Simulation summary

PbHfO2S in Pmm2 / MACE-MPA-0 (machine-learned potential) / volume of the unit cell 89.75 Å³ / number of formula units Z 1 / volume per atom 17.95 Å³
GeSn4C in P3m1 / GGA-PBEsol / unit cell volume 156.0 Å³ / number of formula units Z 1
Sc3MoN5 in Pnma / r²SCAN / unit cell volume (Z = 4) 471.6 Å³ / volume per atom 13.10 Å³
α-BeO / GGA-PBE / unit cell volume (Z = 2) 28.04 Å³
GaAl2P3 in Cc / GGA-PBE / unit-cell volume (Z = 4) 500.7 Å³
NiCu in Pmma / r²SCAN / conventional cell volume 43.76 Å³ / number of formula units Z 2
TaMoSi in P-62m / GGA-PBEsol / conventional cell volume 135.3 Å³ / number of formula units Z 3
YScCuNi in F-43m / SevenNet-l3i5 (machine-learned potential) / cell volume V (16 atoms) 292.1 Å³ / volume per atom 18.25 Å³
Rb3NaCr2Cl9 in P-3m1 / r2SCAN+U+rVV10 / unit-cell volume (Z = 1) 375.2 Å³
Ti2ZnO in Cmcm / GGA-PBEsol / conventional cell volume (Z = 4) 196.0 Å³
fcc Pr in Fm-3m / r²SCAN / cell volume (4 atoms) 146.6 Å³ / volume per atom 36.66 Å³
Rb3Bi in P6_3/mmc / PET-OMat-S (machine-learned potential) / unit cell volume (Z = 2) 431.7 Å³ / volume per atom 53.96 Å³
HfFe2Sn in Fm-3m / HISS / volume of the unit cell 229.8 Å³ / number of formula units Z 4
Ge2SeTe in Cm / SevenNet-l3i5 (machine-learned potential) / unit cell volume 208.6 Å³ / number of atoms in the cell 8
Cu2ScS2 in P-3m1 / r2SCAN+rVV10 / unit-cell volume (Z = 1) 76.90 Å³
VMn3Rh4 in Pmmm / r²SCAN / volume of the unit cell 111.6 Å³ / number of atoms in the cell 8
Li5Cu2Fe5O12 in Imm2 / r2SCAN+U+rVV10 / cell volume 433.9 Å³ / number of atoms in the cell 48
CoPd2CuO in P4/mmm / r²SCAN (remark: doubtful) / unit cell volume (Z = 1) 65.57 Å³ / volume per atom 13.11 Å³
tetragonal CHN / r2SCAN+D3(BJ) / unit cell volume 77.06 Å³ / number of formula units Z 2
ScYInGa in P4mm / vdW-DF3-opt2 / volume of the conventional unit cell 88.20 Å³ / number of atoms in the cell 4 / volume per atom 22.05 Å³
ZrSe2 in P2_1/c / r²SCAN / unit cell volume (12 atoms) 286.0 Å³
Cd3SnS3Se in R3m / HISS / volume of the conventional unit cell (hexagonal axes) 522.9 Å³ / number of formula units Z 3
Ti3Co2NiSi3 in Amm2 / GGA-PBEsol / unit-cell volume (18 atoms) 227.5 Å³
YInTe2 in R-3m / r2SCAN+rVV10 / unit cell volume (hexagonal axes) 399.0 Å³ / number of formula units Z 3
Ba3HfZr2O9 in P-3m1 / MACE-MPA-0 (machine-learned potential) / conventional cell volume (Z = 1) 228.5 Å³
La5NS4 in R-3m / r²SCAN / conventional cell volume (hexagonal axes) 719.4 Å³ / number of atoms in the cell 30
RuCuAl2 in P4/mmm / DFT-LDA / conventional cell volume (Z = 1) 51.11 Å³
AlIrAgCu in P3m1 / optB88-vdW / unit cell volume 59.27 Å³ / number of formula units Z 1 / volume per atom 14.82 Å³
NbTaCo4 in F-43m / r²SCAN / cell volume 296.6 Å³ / number of atoms in the cell 24
Ge6SSe2Te3 in C2 / GGA-PBE / cell volume V 610.4 Å³ / number of atoms in the cell 24
VNi2Al in P4/mmm / HISS / conventional cell volume (Z = 1) 46.02 Å³
K10Cu3O7 in P1 / r²SCAN / conventional cell volume (Z = 1) 431.6 Å³